{"formula": "Zn2SnPbSb4", "sg": "I-4, no. 82", "case": "external pressure of 1.5 GPa", "xc": "PET-OMat-S (machine-learned potential)", "minimum optical phonon frequency ω_min at the Γ point (imaginary modes negative) [cm-1]": 37.21}
{"formula": "IrPtRu2Ni4Si4", "sg": "I4mm, no. 107", "xc": "GGA-PBEsol", "density of states N(E) averaged over approximately EF ± 0.4 eV [states/eV per atom]": 0.837, "spin polarization near EF [%]": -1.93, "ω_max(Γ) of the simulation cell [cm-1]": 439.0, "maximum site-projected spin moment [μB]": 0.145}
{"formula": "WCo3", "sg": "Pm-3n", "xc": "GGA-PBEsol", "net spin moment [μB per atom]": 0.66}
{"formula": "Cd2ZnSe3", "sg": "P3m1, no. 156", "xc": "r²SCAN", "average volume per atom [Å^3/atom]": 26.7}